DFT results

Q: What does GGA-PBEsol give for NbTa2Ge6 in C222?
A: The mean density of states in a window of roughly ±0.2 eV centred on EF is 0.401 states/eV per atom, the modulus of rigidity (Hill average) is 117.9 GPa, the Young's modulus (Voigt–Reuss–Hill average) is 285.2 GPa, the isotropic Poisson ratio (VRH) is 0.209, the polycrystalline longitudinal sound velocity is 5.559 km/s and the polycrystalline shear wave velocity is 3.371 km/s.

Q: What does GGA-PBEsol give for Ru3TaB in Pm-3m?
A: The mean density of states in a window of roughly ±0.2 eV centred on EF is 0.268 states/eV per atom, the modulus of rigidity (Hill average) is 191.6 GPa, the Young's modulus (Voigt–Reuss–Hill average) is 473.4 GPa, the stiffness matrix element C11 is 626.5 GPa, the stiffness matrix element C12 is 134.5 GPa and the stiffness matrix element C44 is 161.9 GPa.